Computed values

ZrInN2 [#123] by PBEsol → unit cell volume 49.73 Å³, number of atoms in the cell 4
Zr11Co4Al9 [Cmmm] by r²SCAN → unit cell volume 864.5 Å³, number of atoms in the cell 48
Ti2VZn [#65] by optB88-vdW → unit cell volume 122.7 Å³, number of formula units Z 2
Ba2Pd9Sb3 [#15] by PBEsol → unit cell volume (56 atoms) 1092 Å³, volume per atom 19.50 Å³
Ti2MnPt2CuMg2 [#115] by HSE06 → unit cell volume 117.2 Å³, number of atoms in the cell 8
Cs2RbScF6 [Fm-3m] by SevenNet-0 (machine-learned potential) → unit cell volume 863.5 Å³, number of formula units Z 4
TaV3Rh4 [#139] by PET-OMat-S (machine-learned potential) → unit cell volume (16 atoms) 229.0 Å³, volume per atom 14.31 Å³
Zr3CN [#148] by PET-MAD-S 1.6 (machine-learned potential) → unit cell volume (hexagonal axes) 448.2 Å³, number of formula units Z 6, volume per atom 14.94 Å³
LiAg2Ga3O6 [C2/m] by r²SCAN → unit cell volume 279.2 Å³, number of atoms in the cell 24
AlBN2 [#31] by MACE-MPA-0+D3(BJ) (machine-learned potential) → unit cell volume 64.08 Å³, number of formula units Z 2
K2NpF8 [#139] by r²SCAN → unit cell volume 425.3 Å³, number of formula units Z 2, volume per atom 19.33 Å³
Cr3Mn3In2 [P4/mmm] by r²SCAN → unit cell volume 130.9 Å³, number of formula units Z 1